Calculated properties

- AgGeF$_5$ [C2/c]: r2SCAN c$_v$ at 298 K 0.521 J g⁻¹ K⁻¹
- HgGeS [P3m1]: r2SCAN+rVV10 c$_v$ at 298 K 0.231 J g⁻¹ K⁻¹
- LaMo$_3$B$_4$O$_{12}$ [R32]: r2SCAN+U c$_v$ at 298 K 0.479 J g⁻¹ K⁻¹
- PdFe$_2$MgO$_6$ [R3]: r2SCAN+U c$_v$ at 298 K 0.552 J g⁻¹ K⁻¹
- Ni3V2O8 [Cmce]: r2SCAN+U c$_v$ at 298 K 0.588 J g⁻¹ K⁻¹
- t-AlF$_3$: r2SCAN c$_v$ at 298 K 0.882 J g⁻¹ K⁻¹
- ZnCdS$_2$ [P$\bar{4}$m2]: r2SCAN c$_v$ at 298 K 0.378 J g⁻¹ K⁻¹
- NbCuK$_2$S$_4$ [Fddd]: r2SCAN+rVV10 c$_v$ at 298 K 0.503 J g⁻¹ K⁻¹
- Rb3Mn2Cl7 [I4/mmm]: r2SCAN+U+rVV10 c$_v$ at 298 K 0.469 J g⁻¹ K⁻¹
- Ba$_3$Si$_4$P$_6$ [P2$_1$/m]: r2SCAN c$_v$ at 298 K 0.397 J g⁻¹ K⁻¹
- InCs$_3$O$_3$ [P2$_1$/c]: r2SCAN+rVV10 c$_v$ at 298 K 0.282 J g⁻¹ K⁻¹
- BiSO$_4$F [C2/m]: r2SCAN c$_v$ at 298 K 0.381 J g⁻¹ K⁻¹